Calculated properties

Task: estimate the r²SCAN result for AlTc4Ti (Cmmm).
Answer: product of resistivity and electron mean free path along the least favourable axis 19.9 ×10⁻¹⁶ Ω m²